First-principles data

DFT (r2SCAN) gives Cs2KNa2ReO6 (#12) an E(VB) − E(VB−1) of 0.06 eV.
r²SCAN+rVV10 predicts that Ba2CuO2I (#11) has an E(VB) − E(VB−1) of 0.00 eV.
r²SCAN+rVV10 predicts that Ca6P2NBr3 (#12) has an E(VB) − E(VB−1) of 0.01 eV.
DFT (r2SCAN) predicts that lanthanum oxyselenide (#194) has an E(VB) − E(VB−1) of 0.00 eV.
DFT (r2SCAN) gives Ag8TiSe6 (#31) an E(VB) − E(VB−1) of 0.00 eV.
DFT (r2SCAN) gives SrLa2S2F4 (#139) an E(VB) − E(VB−1) of 0.00 eV.
DFT (r2SCAN) gives PbHfGe2O7 (#5) an E(VB) − E(VB−1) of 0.85 eV.
DFT (r2SCAN) gives Na3Nd2TbS6 (#12) an E(VB) − E(VB−1) of 0.00 eV.
DFT (r2SCAN) gives LuYO3 (#62) an E(VB) − E(VB−1) of 0.01 eV.
DFT (r2SCAN) predicts that ReAlSi (P4/nmm) has an E(VB) − E(VB−1) of 0.09 eV.
r²SCAN+rVV10 gives C4H5N5O2 (#14) an E(VB) − E(VB−1) of 0.00 eV.
r²SCAN+rVV10 predicts that RbSn2BrCl4 (#140) has an E(VB) − E(VB−1) of 0.00 eV.